Calculated properties

## LaCoH6 (R-3m)
TM results
unit cell volume (hexagonal axes, 24 atoms): 195.2 Å³

## La2AsSe (P4/mmm)
SevenNet-0 (machine-learned potential) results
cell volume: 115.3 Å³
number of formula units Z: 1

## MgPd3Au4 (C222)
r2SCAN results
unit-cell volume: 261.3 Å³
number of formula units Z: 2

## SrMn4O8 (P2_1/c)
r2SCAN results
unit cell volume (Z = 4): 602.2 Å³

## Sc2PtCoGa4 (Amm2)
MACE-MPA-0 (machine-learned potential) results
unit cell volume (16 atoms): 261.2 Å³

## LaPdGa2Si (I4mm)
HSE06 results
cell volume V: 194.0 Å³
number of atoms in the cell: 10

## HgZn2S3 (P3m1)
r²SCAN+D3(BJ) results
unit-cell volume: 127.2 Å³
number of formula units Z: 1

## NH4FrF2 (Pnma)
r2SCAN results
unit cell volume (32 atoms): 425.0 Å³

## MgZnTe2 (P3m1)
MACE-MPA-0 (machine-learned potential) results
volume of the conventional unit cell (12 atoms): 386.6 Å³
volume per atom: 32.22 Å³

## CuScS2 (P3m1)
r²SCAN+rVV10 results
volume of the conventional unit cell (4 atoms): 71.64 Å³

## HfWRe (Imma)
r2SCAN results
unit cell volume: 211.7 Å³
number of atoms in the cell: 12

## ZnIrF6 (R-3)
MACE-MPA-0 (machine-learned potential) results
unit cell volume (hexagonal axes, Z = 3): 336.2 Å³